Calculated properties

When rocksalt TiC (space group Fm-3m, cubic) is calculated with PBEsol, the conventional cell volume is 79.13 Å³ and the number of formula units Z is 4.
When CaLaGe3 (space group Cmcm, orthorhombic) is calculated with r²SCAN, the conventional cell volume (20 atoms) is 488.0 Å³ and the volume per atom is 24.40 Å³.
We ran r²SCAN on Ca3MnN3 (space group Cmcm, orthorhombic) and found that its conventional cell volume (Z = 4) is 425.6 Å³ and its volume per atom is 15.20 Å³.
When CsEuBr2Cl (space group Pnma, orthorhombic) is calculated with r²SCAN+rVV10, the conventional cell volume (20 atoms) is 747.4 Å³ and the volume per atom is 37.37 Å³.
We ran r²SCAN on LaSc4S6 (space group Cmcm, orthorhombic) and found that its conventional cell volume (44 atoms) is 874.3 Å³.
We ran r²SCAN+rVV10 on K3ReCl7 (space group Cm) and found that its conventional cell volume (22 atoms) is 627.9 Å³.
When Li3As (space group P63/mmc, hexagonal) is calculated with HSE06+D3, the conventional cell volume is 114.6 Å³, the number of formula units Z is 2 and the volume per atom is 14.33 Å³.
We ran r²SCAN+rVV10 on BaBe2P2 (space group I4/mmm, tetragonal) and found that its conventional cell volume is 179.0 Å³ and its number of formula units Z is 2.
We ran r²SCAN on Y6Ag5Bi (space group Immm, orthorhombic) and found that its conventional cell volume is 594.0 Å³ and its number of atoms in the cell is 24.
When InScAl2O6 (space group I-42m, tetragonal) is calculated with MACE-MPA-0 (machine-learned potential), the conventional cell volume is 199.0 Å³, the number of formula units Z is 2 and the volume per atom is 9.949 Å³.
We ran r²SCAN+rVV10 on dimorphite (As4S3) (space group Pnma, orthorhombic) and found that its conventional cell volume (28 atoms) is 741.4 Å³.
When VIr3 (space group P63/mmc, hexagonal) is calculated with PBEsol, the conventional cell volume is 108.9 Å³ and the number of formula units Z is 2.
We ran MACE-MPA-0 (machine-learned potential) on Rb3AgBr2 (space group I4/mmm, tetragonal) and found that its conventional cell volume (Z = 2) is 530.8 Å³.
When PaRuPd2 (space group P4/mmm, tetragonal) is calculated with PBEsol, the conventional cell volume is 66.00 Å³, the number of formula units Z is 1 and the volume per atom is 16.50 Å³.
We ran r²SCAN on SrLa3Mn4Sn4 (space group P4/nmm, tetragonal) and found that its conventional cell volume is 1289 Å³ and its number of atoms in the cell is 48.
When LiPd4HgAl2 (space group R-3m, rhombohedral) is calculated with PET-OMat-S (machine-learned potential), the conventional cell volume (hexagonal axes) is 369.1 Å³ and the number of atoms in the cell is 24.
When La4NiPt5Mn2Si8 (space group Fmm2, orthorhombic) is calculated with PBEsol, the conventional cell volume is 1386 Å³, the number of formula units Z is 4 and the volume per atom is 17.33 Å³.
When ordered Mg0.4Hg0.2Zn0.4O (space group R3m, rhombohedral) is calculated with HSEsol+SOC, the conventional cell volume (hexagonal axes) is 373.7 Å³ and the number of atoms in the cell is 30.
When ThMo6Se8 (space group R-3, rhombohedral) is calculated with r²SCAN+rVV10, the conventional cell volume (hexagonal axes, Z = 3) is 922.0 Å³ and the volume per atom is 20.49 Å³.
When SrMgCd2Zn2 (space group P-3m1, trigonal) is calculated with optB88-vdW, the conventional cell volume is 140.9 Å³, the number of atoms in the cell is 6 and the volume per atom is 23.48 Å³.
When MgRuPdIn (space group F-43m, cubic) is calculated with AM05, the conventional cell volume is 251.8 Å³ and the number of atoms in the cell is 16.
We ran r²SCAN on LiAl2TaW2N6 (space group Cmcm) and found that its conventional cell volume is 439.2 Å³ and its number of formula units Z is 4.
We ran r²SCAN on MgNi (space group Fd-3m) and found that its conventional cell volume is 1417 Å³ and its number of formula units Z is 48.
When LuNbP2I2 (space group Pm, monoclinic) is calculated with MACE-MPA-0+D3(BJ) (machine-learned potential), the conventional cell volume is 167.8 Å³, the number of formula units Z is 1 and the volume per atom is 27.97 Å³.
When Ba2SbNbO6 (space group Pmm2, orthorhombic) is calculated with rev-vdW-DF2, the conventional cell volume is 151.8 Å³, the number of atoms in the cell is 10 and the volume per atom is 15.18 Å³.
We ran PBE on ordered Rb0.5Na0.5FeO2 (space group P21, monoclinic) and found that its conventional cell volume (16 atoms) is 257.4 Å³ and its volume per atom is 16.09 Å³.
We ran MACE-MPA-0+D3(BJ) (machine-learned potential) on AsSCl (space group P3m1) (remark: doubtful: it relaxed to a cell whose proportions differ from the given one's by over 8%) and found that its conventional cell volume is 73.94 Å³ and its number of atoms in the cell is 3.
We ran r²SCAN on AgSc2AsSe2 (space group I-4m2) and found that its conventional cell volume is 333.8 Å³, its number of atoms in the cell is 12 and its volume per atom is 27.82 Å³.
We ran PBE on AlTaS4 (space group Cmmm, orthorhombic) and found that its conventional cell volume is 240.0 Å³, its number of formula units Z is 2 and its volume per atom is 20.00 Å³.
When CsKFe4O7 (space group F-43m, cubic) is calculated with r²SCAN, the conventional cell volume is 791.4 Å³ and the number of formula units Z is 4.
We ran r²SCAN on Ag2GaAlO4 (space group C2/m) and found that its conventional cell volume (48 atoms) is 551.0 Å³ and its volume per atom is 11.48 Å³.
We ran MACE-MPA-0 (machine-learned potential) on TiMo (space group Cmmm) and found that its conventional cell volume (4 atoms) is 63.94 Å³ and its volume per atom is 15.98 Å³.